Computed values

| crystal | space group | case | method | remark | result |
|---|---|---|---|---|---|
| Ca₂Hf₃O₈ | C2/m | sheared by +0.75% between the [100] and [010] axes | r²SCAN | - | energy difference ΔE with respect to the unstrained lattice 0.084 meV per atom; shear component of the stress tensor 0.257 GPa |
| Sn3Ge12Si | R3m | -0.8% biaxial strain in the (0001) plane | r²SCAN | - | energy difference ΔE with respect to the unstrained lattice 1.520 meV per atom; mean in-plane stress (negative in compression) -1.244 GPa |
| ordered Sn₀.₅Ge₀.₅Se₀.₂₅Te₀.₇₅ | Pm | +1.6% uniaxial strain parallel to [010] | r2SCAN+rVV10 | - | energy difference ΔE with respect to the unstrained lattice 0.964 meV per atom; uniaxial tensile stress (negative in compression) 0.679 GPa |
| Ni₂AgCu₅ | Pmm2 | -1% uniaxial strain parallel to [100] | EAM (force field) | - | energy difference ΔE with respect to the unstrained lattice 0.370 meV per atom; uniaxial tensile stress (negative in compression) -0.993 GPa |
| ordered Ga₀.₈Al₀.₂P₀.₆As₀.₄ | R3m | -3% (101̄0) biaxial strain | GGA-PBEsol | - | energy difference ΔE with respect to the unstrained lattice 20.47 meV per atom; mean in-plane stress (negative in compression) -5.320 GPa |
| R-diniobium pentoxide | C2/m | +2% uniaxial strain parallel to [010] | MACE-MPA-0+D3(BJ) (machine-learned potential) | - | energy difference ΔE with respect to the unstrained lattice 3.136 meV per atom; uniaxial tensile stress (negative in compression) 3.443 GPa |
| MgZnSe2 | P-4m2 | +1.5% shear strain between [100] and [001] | r²SCAN | - | energy difference ΔE with respect to the unstrained lattice 0.528 meV per atom; shear component of the stress tensor 0.456 GPa |
| Pb₅SnSe₆ | P3̄m1 | +2% uniaxial strain parallel to [0001] | GGA-PBEsol | - | energy difference ΔE with respect to the unstrained lattice 1.699 meV per atom; uniaxial tensile stress (negative in compression) 1.002 GPa |
| HfTi2SiC4 | P3m1 | -0.8% biaxial strain in the (0001) plane | LDA | - | energy difference ΔE with respect to the unstrained lattice 1.383 meV per atom; mean in-plane stress (negative in compression) -1.971 GPa |
| AgCu | P21/m | -0.75% uniaxial strain along [001] | MACE-MPA-0 (machine-learned potential) | - | energy difference ΔE with respect to the unstrained lattice 0.216 meV per atom; uniaxial tensile stress (negative in compression) -0.617 GPa |
| Ti2TaSn | P42/mmc | -2% biaxial strain in the (001) plane | SevenNet-l3i5 (machine-learned potential) | - | energy difference ΔE with respect to the unstrained lattice 10.57 meV per atom; mean in-plane stress (negative in compression) -4.649 GPa |
| La₄PtSe₃ | Cmmm | -0.5% uniaxial strain parallel to [010] | PET-OMAD-S (machine-learned potential) | - | energy difference ΔE with respect to the unstrained lattice 0.190 meV per atom; uniaxial tensile stress (negative in compression) -0.436 GPa |
| V₃Pd₂Pt | P4/mmm | +1.6% uniaxial strain parallel to [110] | mBEEF | doubtful: the reference from which the result counts may be unsound | energy difference ΔE with respect to the unstrained lattice -1.313 meV per atom; uniaxial tensile stress (negative in compression) 2.319 GPa |
| Ba₃Hf₂O₇ | I4/mmm | -0.75% (100) biaxial strain | PET-OMat-S (machine-learned potential) | - | energy difference ΔE with respect to the unstrained lattice 1.503 meV per atom; mean in-plane stress (negative in compression) -2.047 GPa |
| diindium trioxide (In₂O₃) | Cmc2₁ | -3% (001) biaxial strain | GGA-PBEsol | - | energy difference ΔE with respect to the unstrained lattice 10.36 meV per atom; mean in-plane stress (negative in compression) -2.775 GPa |
| TiSiC₂ | P3m1 | -2% uniaxial strain parallel to [0001] | OFR2 | - | energy difference ΔE with respect to the unstrained lattice 2.388 meV per atom; uniaxial tensile stress (negative in compression) -2.896 GPa |
| ordered Sc₀.₅In₀.₂₅Ga₀.₂₅N | R3m | +1.6% uniaxial strain parallel to [0001] | r²SCAN | - | energy difference ΔE with respect to the unstrained lattice 3.350 meV per atom; uniaxial tensile stress (negative in compression) 6.253 GPa |
| ScAuO₂ | R3̄m | +2% (0001) biaxial strain | GGA-PBEsol | - | energy difference ΔE with respect to the unstrained lattice 6.638 meV per atom; mean in-plane stress (negative in compression) 3.982 GPa |
| beta-diarsenic tritelluride | - | +0.8% (0001) biaxial strain | PET-OMAD-S+D3(BJ) (machine-learned potential) | - | energy difference ΔE with respect to the unstrained lattice 0.631 meV per atom; mean in-plane stress (negative in compression) 0.453 GPa |
| Au₂CuSn₄ | C2/m | +4.5% (010) biaxial strain | PET-OMat-S (machine-learned potential) | - | energy difference ΔE with respect to the unstrained lattice 14.23 meV per atom; mean in-plane stress (negative in compression) 1.791 GPa |
| auric chloride (AuCl₃) | P2₁/c | +1% (001) biaxial strain | rev-vdW-DF2 | - | energy difference ΔE with respect to the unstrained lattice 0.058 meV per atom; mean in-plane stress (negative in compression) 0.121 GPa |
| coesite (SiO2) | C2/c | +0.5% biaxial strain in the (010) plane | PET-OMat-S+D3(BJ) (machine-learned potential) | - | energy difference ΔE with respect to the unstrained lattice 0.450 meV per atom; mean in-plane stress (negative in compression) 1.284 GPa |
| ordered Ba₀.₅Sr₀.₅AlGaO₄ | P3̄ | +0.5% (0001) biaxial strain | PET-MAD-S 1.6 (machine-learned potential) | - | energy difference ΔE with respect to the unstrained lattice 0.516 meV per atom; mean in-plane stress (negative in compression) 1.175 GPa |
| TiMoMn₄ | F4̄3m | +1.6% biaxial strain parallel to (001), zero out-of-plane strain | r²SCAN | - | energy difference ΔE with respect to the unstrained lattice 10.33 meV per atom; mean in-plane stress (negative in compression) 8.313 GPa |
| ordered In₀.₂₅Ga₀.₅Al₀.₂₅Sb | Amm2 | -3% biaxial strain parallel to (100), zero out-of-plane strain | r²SCAN | - | energy difference ΔE with respect to the unstrained lattice 22.99 meV per atom; mean in-plane stress (negative in compression) -4.282 GPa |
| hafnium(IV) silicate (HfSiO₄) | I4₁/amd | +2% biaxial strain parallel to (110), zero out-of-plane strain | r²SCAN | - | energy difference ΔE with respect to the unstrained lattice 14.50 meV per atom; mean in-plane stress (negative in compression) 10.34 GPa |
| CuAgB₂S₄ | I4̄ | +2.4% biaxial strain parallel to (100), zero out-of-plane strain | GGA-PBEsol | - | energy difference ΔE with respect to the unstrained lattice 12.60 meV per atom; mean in-plane stress (negative in compression) 5.418 GPa |
| ordered Cd₀.₄Hg₀.₆S₀.₆Se₀.₄ | Imm2 | +1.2% (001) biaxial strain | PET-OMat-S (machine-learned potential) | - | energy difference ΔE with respect to the unstrained lattice 1.030 meV per atom; mean in-plane stress (negative in compression) 0.476 GPa |
| Mg₂ZnO₃ | Immm | sheared by +1.2% between the [010] and [100] axes | rigid-ion Morse (force field) | - | energy difference ΔE with respect to the unstrained lattice 0.467 meV per atom; shear component of the stress tensor 1.331 GPa |
| 1T-SnSe2 | P-3m1 | +2.25% uniaxial strain along [1-100] | r2SCAN+D3(BJ)-ATM | - | energy difference ΔE with respect to the unstrained lattice 4.007 meV per atom; uniaxial tensile stress (negative in compression) 2.130 GPa |
| NbIrCo | P63/mmc | +3.6% uniaxial strain along [11-20], other dimensions held | PET-OMat-S (machine-learned potential) | - | energy difference ΔE with respect to the unstrained lattice 22.54 meV per atom; uniaxial tensile stress (negative in compression) 13.63 GPa |
| Fe₂Mn | C2/m | under uniaxial strain of +3% in the [010] direction, other dimensions fixed | PET-OMat-S (machine-learned potential) | - | energy difference ΔE with respect to the unstrained lattice 5.975 meV per atom; uniaxial tensile stress (negative in compression) 5.050 GPa |